First-principles data

1. ZnAg₂Sr₅(001) in I4/mcm, #140, Zn-terminated, with 2 Sr beneath: r2SCAN work function 3.18 eV
2. Rh₂Ir(001) in I4₁/amd, #141, 22.8 Å thick: r2SCAN+SOC work function 5.35 eV
3. NbSb₂(101̄) in C2/m, #12, Sb-terminated, with Sb and Nb beneath: r2SCAN work function 4.80 eV
4. RbO₂, film, in (100) orientation,, thickness: approx. 10 Å: PBEsol work function 3.79 eV